With r²SCAN, we obtain for cubic Ag2DyIn in Fm-3m, No. 225 an energy above the convex hull of 0.0 meV atom⁻¹, a N(E$_F$) of 0.33 per eV per atom, an unrenormalized Sommerfeld coefficient γ$_0$ of 3.08 mJ/(mol K²) and a mass density of 9.84 g cm⁻³.

Calculations on MgNi2As2 in C2/m with r²SCAN yield an energy above the convex hull of 121 meV atom⁻¹, a cohesive energy of 3.69 eV atom⁻¹, a N(E$_F$) of 0.42 per eV per atom, an unrenormalized Sommerfeld coefficient γ$_0$ of 5.00 mJ/(mol K²) and a mass density of 6.30 g cm⁻³.

With r²SCAN, we obtain for MnFeCo$_{14}$ in Cmmm, no. 65 an energy above the convex hull of 2 meV atom⁻¹, a cohesive energy of 4.69 eV atom⁻¹, a N(E$_F$) of 0.83 per eV per atom, an unrenormalized Sommerfeld coefficient γ$_0$ of 31.2 mJ/(mol K²) and a mass density of 8.70 g cm⁻³.

With r²SCAN, we obtain for Mg$_2$Pd$_9$Sb in P4/mmm, no. 123 an energy above the convex hull of 15 meV atom⁻¹, a cohesive energy of 4.02 eV atom⁻¹, a N(E$_F$) of 0.82 per eV per atom, an unrenormalized Sommerfeld coefficient γ$_0$ of 23.2 mJ/(mol K²), a mass density of 10.05 g cm⁻³ and a formation energy per atom including spin-orbit coupling of -0.440 eV atom⁻¹.